Simulation summary

| Compound | Space group | System | Theory | Atomic volume [Å³/atom] |
|---|---|---|---|---|
| SnAlBa | #194 | - | r²SCAN | 32.6 |
| Lu₂Ba₃O₇ | #139 | at 12 GPa | HSE06 | 15.3 |